DFT results

Task: estimate the r2SCAN meta-GGA result for Ti2AlC MAX phase (P63/mmc).
Answer: unit-cell volume 110.8 Å³ and number of formula units Z 2

Q: What does r²SCAN+rVV10 give for trigonal Sc3TiMnP5 (P3m1, No. 156)?
A: The unit-cell volume (Z = 1) is 183.2 Å³.

Task: estimate the DFT (PBEsol) result for monoclinic In3Ga3Sb5P (Cm, No. 8).
Answer: unit-cell volume 715.3 Å³, number of atoms in the cell 24 and volume per atom 29.80 Å³

Q: What does r2SCAN meta-GGA give for tetragonal In4NP3 (P-4m2, No. 115)?
A: The unit-cell volume (8 atoms) is 182.4 Å³.